{"formula": "Rb₂TeSe₂", "sg": "Imm2, no. 44", "xc": "r2SCAN+rVV10", "Vzz(Se) [×10²¹ V/m²]": -27.6, "asymmetry parameter η of the Se EFG tensor": 0.42}